We ran r2SCAN on PrCr2Si2C (P4/mmm) and found that its largest sphere-integrated spin magnetic moment (4f moments omitted) is 1.50 μ_B and its energy of the lowest competing magnetic order relative to the lowest altermagnetic order is -178 meV per magnetic atom.

We ran r2SCAN+U+rVV10 on Fe2PdI8 (C2/m, no. 12) and found that its electron effective mass m* is 8.40 m_e.